First-principles data

Compound	Space group	Functional	Result
trigonal InSrKCl6	P-31c	r2SCAN+rVV10	K 3p PDOS per atom integrated over occupied states 6.0; K 3p-band center vs. VBM (occupied states) -10.83 eV; In 5s PDOS per atom integrated over occupied states 0.8; In 5s-band center vs. VBM (occupied states) -5.62 eV; In 5p PDOS per atom integrated over occupied states 1.4; Cl 3p PDOS per atom integrated over occupied states 5.6
hexagonal Pb3AgZr5	P6_3/mcm	DFT (r2SCAN)	Pb 6p PDOS per atom integrated over occupied states 3.0; barycentre of the filled part of the Pb 6p band referenced to the Fermi energy -2.56 eV
monoclinic Zr4Sr4O11	Pm	DFT (r2SCAN)	Zr 4d PDOS per atom integrated over occupied states 1.9; Zr 4d-band center vs. VBM (occupied states) -6.46 eV; O 2p PDOS per atom integrated over occupied states 5.1; O 2p-band center vs. VBM (occupied states) -5.67 eV
orthorhombic MnAsS	Pmn2_1	DFT (r2SCAN)	Mn 3d PDOS per atom integrated over occupied states 5.4; barycentre of the filled part of the Mn 3d band referenced to the Fermi energy -3.70 eV; As 4s PDOS per atom integrated over occupied states 1.8; barycentre of the filled part of the As 4s band referenced to the Fermi energy -11.19 eV; As 4p PDOS per atom integrated over occupied states 3.5; barycentre of the filled part of the As 4p band referenced to the Fermi energy -3.73 eV
orthorhombic Zn3Y2Ge	Pmm2	DFT (r2SCAN)	Y 4d PDOS per atom integrated over occupied states 2.4; barycentre of the filled part of the Y 4d band referenced to the Fermi energy -2.01 eV; Zn 3d PDOS per atom integrated over occupied states 9.9; barycentre of the filled part of the Zn 3d band referenced to the Fermi energy -7.44 eV; Ge 4s PDOS per atom integrated over occupied states 1.5; barycentre of the filled part of the Ge 4s band referenced to the Fermi energy -8.90 eV
C2H9FeNO7P2	P-1	r2SCAN+U+rVV10	N 2p PDOS per atom integrated over occupied states 4.2; N 2p-band center vs. VBM (occupied states) -8.57 eV; H 1s PDOS per atom integrated over occupied states 0.5; H 1s-band center vs. VBM (occupied states) -7.55 eV; Fe 3d PDOS per atom integrated over occupied states 6.2; Fe 3d-band center vs. VBM (occupied states) -3.27 eV
BaAuZn2Ga	Imm2	DFT (r2SCAN)	Ba 5p PDOS per atom integrated over occupied states 6.0; barycentre of the filled part of the Ba 5p band referenced to the Fermi energy -13.59 eV; Au 5d PDOS per atom integrated over occupied states 9.7; barycentre of the filled part of the Au 5d band referenced to the Fermi energy -4.80 eV; Zn 3d PDOS per atom integrated over occupied states 10; barycentre of the filled part of the Zn 3d band referenced to the Fermi energy -7.38 eV
monoclinic InNiNa2O4	P2/m	r2SCAN+U	Ni 3d PDOS per atom integrated over occupied states 8.1; barycentre of the filled part of the Ni 3d band referenced to the Fermi energy -3.51 eV; In 5s PDOS per atom integrated over occupied states 0.6; barycentre of the filled part of the In 5s band referenced to the Fermi energy -5.20 eV; In 5p PDOS per atom integrated over occupied states 0.7; barycentre of the filled part of the In 5p band referenced to the Fermi energy -3.75 eV